a TiCr$_{2}$ contact on AlGaN$_{2}$(000$\bar{1}$) was studied in r2SCAN with HSE06 band edges (remark: this method failed its lab check), where its n-type barrier height equals 1.10 eV and its p-type barrier height equals 3.08 eV.
In experiments on Pt on HfO2, the Schottky barrier for electrons is 3.3 eV (film, from band gap minus valence band offset, XPS). Within r2SCAN+rVV10 with HSE06 band edges, a film of Pt(111) on baddeleyite-type HfO$_{2}$(001) is found to have an n-type barrier height of 2.38 eV.